Calculated properties

When the (0001) surface of NiRu2Os7Cu6Zn2H2 [P3m1] (no spin) is calculated with r2SCAN meta-GGA, the surface energy σ is 0.26 J m⁻².
We ran r2SCAN meta-GGA on Hf2MoFe5B2 [P4/mbm, tetragonal] and found that its average volume of hafnium atoms by Bader partitioning is 12.0 Å³, its average volume of molybdenum atoms by Bader partitioning is 14.8 Å³, its average volume of iron atoms by Bader partitioning is 11.9 Å³ and its average volume of boron atoms by Bader partitioning is 8.8 Å³.
When Ba4SrSn5O15 [P4/mmm, tetragonal] is calculated with r2SCAN meta-GGA, the electron Fröhlich coupling constant is 1.43, the polaronic binding energy of a conduction electron is 78 meV, the polaron effective mass m*p (electron) is 0.27 m_e and the average energy of the polar longitudinal-optic modes is 53 meV.
We ran DFT (PBEsol) on BaCdOPo [P63mc, hexagonal] (+1.5% biaxial strain in the (10-10) plane) and found that its softest optical mode frequency at q = 0 (negative if unstable) is 26.13 cm^-1.
When PdAs2 [Pa-3, cubic] is calculated with HSE06+SOC, the ni(300 K) is 2.5e+20 per cm³, the ni(600 K) is 3.1e+20 per cm³ and the ni(900 K) is 4.1e+20 per cm³.
When double perovskite Sr2NdSbO6 (010) (O termination above O and SrO) is calculated with r2SCAN meta-GGA, the surface energy σ is 1.22 J m⁻².
When W(110) on Sc2Si2O7(110) (thortveitite structure) is calculated with r²SCAN+rVV10, the interface distance d_int is 2.07 Å.
When Sc4GaS2 [Cmcm, orthorhombic] is calculated with r2SCAN meta-GGA, the first-neighbor distance r(Sc–S) is 2.52 Å and the first-neighbor distance r(Sc–Ga) is 2.77 Å.